Calculated properties

Ba3ZrTi2O9 (Pmm2) by rigid-ion Morse (force field) (remark: doubtful) -> unit-cell volume (Z = 1) 203.0 Å³
Ba4SbSe2 (I41/amd, no. 141) by r²SCAN+rVV10 -> unit-cell volume (Z = 4) 1146 Å³
AgCu (P4/mmm, no. 123) by GGA-PBEsol -> unit-cell volume 28.11 Å³, number of formula units Z 1
La12Ta3ReO28 (Pm, no. 6) by r²SCANh -> unit-cell volume (Z = 1) 659.1 Å³, volume per atom 14.98 Å³